DFT results

compound, method, remark, φBn [eV], φBp [eV]
PdCoO₂ (0001) [R3̄m]/LaRhO₃ (110) [Pnma] interface, r2SCAN+rVV10 with HSE06 band edges, this method failed a lab check: a barrier's change between two metals on one substrate, 0.792, 1.35